Calculated properties

At the r2SCAN level, AuAgY2Ba2Se2Te4 [Amm2] shows a volume of the unit cell (24 atoms) of 730.9 Å³.

At the PBEsol level, Y2Pt3AuAl2 [P3m1] shows a unit-cell volume (8 atoms) of 148.7 Å³.

According to PBEsol, MoW2SiGe5 [C2] has a cell volume V (18 atoms) of 264.4 Å³.

At the PBEsol level, TaIrSi [F-43m] shows a cell volume of 204.8 Å³, a number of atoms in the cell of 12 and a volume per atom of 17.07 Å³.

At the MS1 level, Cs3KAu2AsP [Pm] shows a cell volume V of 285.8 Å³ and a number of atoms in the cell of 8.

At the vdW-DF-C09 level, CuPd2V [P4/mmm] shows a conventional cell volume (Z = 1) of 53.35 Å³.

According to r2SCAN, V4LiO4F [I4/mmm] has a conventional cell volume of 194.4 Å³ and a number of formula units Z of 2.

According to LAK, pyrite-type SnO2 [Pa-3] has a unit cell volume of 135.9 Å³ and a number of atoms in the cell of 12.

According to EAM (force field), Ag7Ni [C2/m] has a unit cell volume of 264.0 Å³ and a number of atoms in the cell of 16.

According to MACE-MPA-0 (machine-learned potential), CsHSe [P-1] (remark: doubtful: it relaxed to a cell whose proportions differ from the given one's by over 8%) has a unit-cell volume (6 atoms) of 197.4 Å³.

At the HSE06 level, Al2Sc3YN6 [Cm] shows a volume of the unit cell of 261.0 Å³ and a number of formula units Z of 2.

At the PET-OMat-S+D3(BJ) (machine-learned potential) level, K4SeS [P4/mmm] shows a volume of the conventional unit cell of 209.0 Å³ and a number of formula units Z of 1.

At the r2SCAN level, ZrTi3Al4 [P4/mmm] shows a conventional cell volume (8 atoms) of 135.0 Å³.

At the r2SCAN level, Mn3V2Ge3 [P6_3/mcm] shows a unit cell volume of 232.8 Å³ and a number of atoms in the cell of 16.

According to HISS+SOC, BiCa4S2I [I4/mmm] has a cell volume V of 461.5 Å³ and a number of atoms in the cell of 16.

According to MACE-MPA-0 (machine-learned potential), Na2CdGeS4 [I-4] has a cell volume V (Z = 2) of 411.2 Å³ and a volume per atom of 25.70 Å³.

At the PBEsol level, GeSiN2O [Cc] shows a cell volume of 257.7 Å³, a number of formula units Z of 4 and a volume per atom of 12.88 Å³.

At the PET-MAD-S 1.6 (machine-learned potential) level, SiGe [Pmma] shows a volume of the unit cell (8 atoms) of 171.5 Å³ and a volume per atom of 21.44 Å³.

At the LDA level, Al2GaN3 [P3m1] shows a cell volume V (6 atoms) of 63.30 Å³ and a volume per atom of 10.55 Å³.

At the r2SCAN level, Pb4Fr3F12 [Im-3m] shows a unit cell volume (Z = 2) of 867.5 Å³.

At the MACE-MPA-0 (machine-learned potential) level, Zn2ZrHf5O2 [Amm2] shows a unit cell volume of 328.8 Å³, a number of atoms in the cell of 20 and a volume per atom of 16.44 Å³.

According to r2SCAN, Ni3MgO6 [C2/m] has a unit cell volume (Z = 2) of 202.4 Å³ and a volume per atom of 10.12 Å³.

At the r²SCAN+D3(BJ) level, Ru7Ta [P-6m2] shows a unit-cell volume of 111.1 Å³, a number of atoms in the cell of 8 and a volume per atom of 13.89 Å³.

At the PBEsol level, RhCuAs [F-43m] shows a unit-cell volume of 180.1 Å³, a number of atoms in the cell of 12 and a volume per atom of 15.01 Å³.

At the r2SCAN level, Ca3Pt3Ga8 [C2/m] shows a cell volume V of 513.8 Å³, a number of atoms in the cell of 28 and a volume per atom of 18.35 Å³.

At the PBE+rVV10L level, Mo2S2SeTe [P3m1] shows a unit cell volume of 123.1 Å³ and a number of formula units Z of 1.

According to PBEsol, NiGe [Pm-3m] has a unit cell volume of 25.15 Å³, a number of formula units Z of 1 and a volume per atom of 12.58 Å³.

According to PET-OMat-S (machine-learned potential), Ga3CuZr2 [R-3m] has a unit-cell volume (hexagonal axes) of 301.8 Å³ and a number of atoms in the cell of 18.

According to r2SCAN, Al4NiCo2 [P4/mmm] has a unit-cell volume (Z = 1) of 90.51 Å³.

According to r2SCAN, Nb2N3 [Ia-3] has a unit cell volume (80 atoms) of 934.4 Å³ and a volume per atom of 11.68 Å³.

According to r2SCAN, AlNa3F6 [R3] has a cell volume V (hexagonal axes, Z = 3) of 357.0 Å³.

At the r2SCAN level, FeRuZrSi [Imm2] shows a conventional cell volume (8 atoms) of 110.9 Å³.